First-principles data

With DFT (r2SCAN), we obtain for monoclinic LiVO3 in C2/c a conventional cell volume of 465.2 Å³ and a number of atoms in the cell of 40.